First-principles data

Np2I8Br (P1); r2SCAN+rVV10; cohesive energy per atom 3.06 eV per atom; density 5.80 g cm⁻³; formation energy with SOC -0.960 eV per atom
Zr4Ni2H9 (P-1); r2SCAN meta-GGA; minimum nickel–hydrogen bond distance d_min 1.59 Å; minimum zirconium–hydrogen bond distance d_min 2.02 Å; shortest H–H distance 2.08 Å
K2Pb2Ge2O7 (P-3); HSE06 hybrid DFT; calculated maximum gap around the Fermi energy 4.222 eV; calculated E_gap (HOMO-LUMO) 4.222 eV
Ba13Mg2 (P-1); r2SCAN meta-GGA; bulk modulus B 9 GPa
ML MoS2/TiSe2 interface; r2SCAN+rVV10 with HSE06 band edges (remark: this method failed a lab check: a barrier's change between two contacts, against spectra); n-type Schottky barrier height 1.22 eV; p-type Schottky barrier height 0.855 eV
VGe2 contact to GaN(0001); r2SCAN with HSE06 band edges (remark: this method failed its lab check); n-type Schottky barrier height 1.15 eV; p-type Schottky barrier height 2.00 eV
Ba2AgAu7 (P-4m2); r2SCAN meta-GGA; imaginary dielectric function ε2 (interband only) at 3 eV 9.5; imaginary dielectric function ε2 (interband only) at 5 eV 5.2
PbNi(SO4)2 (C2/m); r2SCAN+U; hull distance 7 meV/atom; density 4.86 g cm⁻³; formation energy with SOC -1.564 eV per atom
YZn3N3 (P63/mmc); r2SCAN shifted to the HSE06 gap; static refractive index n(0) 2.54; electronic contribution to the dielectric constant 6.44; index of refraction at 589 nm 2.73; long-wavelength birefringence 0.012; double refraction for 589 nm light 0.060; E_onset (direct absorption, α = 1/μm) 1.87 eV
C8H2ClIN2S2Se2 (Pc); r2SCAN+rVV10; energy separation between the two highest valence bands 0.00 eV
RbNaNbCl6 (P-31c); r2SCAN+rVV10; Vzz(Rb) -1.72 ×10²¹ V/m²; asymmetry parameter η of the Rb EFG tensor 0.43; abs(CQ) for Rb 5.54 MHz; highest-frequency Rb NQR line 2.86 MHz; Vzz(Na) 0.28 ×10²¹ V/m²; asymmetry parameter η of the Na EFG tensor 0.26
YbIn2Se4 (Cccm); r2SCAN+rVV10; modulus of rigidity 18.4 GPa; E 47.8 GPa; lateral contraction ratio ν 0.30; density 6.38 g cm⁻³; bulk modulus 38.6 GPa; Ranganathan–Ostoja-Starzewski anisotropy index 1.2
Mg2SnNb2O8 (C2/c); r2SCAN meta-GGA (remark: has imaginary modes; without LO-TO splitting); highest phonon wavenumber at q = 0 (without LO–TO splitting) 793 cm-1
ZrAu2Al (Fm-3m); PET-OMAD-S (machine-learned potential); aggregate compressional wave velocity VP 3.630 km/s; S-wave velocity of the polycrystalline material 1.157 km/s; θD from the mean sound velocity 150.6 K
YLuTa2N4O2 (Fmm2); WC (remark: doubtful: it includes the strain energy of another functional's geometry); E_f -1.92 eV per atom
CdZnSeTe (P3m1); BLYP; atomic volume 30.9 Å3/atom
Ti2MnFe3 (R-3m); r2SCAN meta-GGA; Fermi-level density of states 0.41 per eV per atom
Zn2Sn2As3N (C2); r2SCAN+rVV10; work of adhesion Wad on MgO(001) (r2SCAN+rVV10) 0.34 J/m²; wetting ratio with the (001) surface of MgO calculated using r2SCAN with rVV10 nonlocal correlation 0.20
Y2CuAg (P4/mmm); r2SCAN meta-GGA; Vzz(Y) 0.12 ×10²¹ V/m²; asymmetry parameter η of the Y EFG tensor 0.00; Vzz(Cu) 0.64 ×10²¹ V/m²; asymmetry parameter η of the Cu EFG tensor 0.00; abs(CQ) for Cu 3.39 MHz; highest-frequency Cu NQR line 1.69 MHz
HoNiSi2 (Cmcm); r2SCAN meta-GGA; total e–ph coupling constant 0.39; share of the total EPC constant due to the three lowest-frequency phonon branches 20 %; superconducting critical temperature Tc in the absence of 4f moments 0.30 K; Tc (anisotropic gap, no 4f moments) 0.36 K; critical temperature Tc from McMillan's formula with 4f magnetism ignored 0.35 K; superconducting transition temperature from the Allen–Dynes equation without 4f moments 0.36 K
Li2Ca3N6 (P63/mcm); r2SCAN meta-GGA (remark: the magnetic order is undecided); magnetic moment 0.03 μ_B/atom
BeCdSn2As4 (I-4), Sn vacancy, site 2b at 0 0 0.5, in the growth that favours it most; r2SCAN+rVV10 with HSE06 band edges (remark: further charges may be stable); formation energy in the +2 charge state with the Fermi level at the valence band maximum 2.10 eV; formation energy in the +1 charge state with the Fermi level at the valence band maximum 2.04 eV; formation energy in the 0 charge state with the Fermi level at the valence band maximum 1.55 eV; formation energy in the -1 charge state with the Fermi level at the valence band maximum 2.79 eV; formation energy in the -3 charge state with the Fermi level at the valence band maximum 4.96 eV
SrZnO2 (Pnma), (101) surface, ending in Zn over Sr and O; r2SCAN meta-GGA; displacement of surface zinc atoms away from the middle of the slab -0.23 Å
In3Al2P4As (C2), (1 0 0) surface, 9.1 Å thick film; r2SCAN meta-GGA; conduction band minimum below the vacuum level 3.83 eV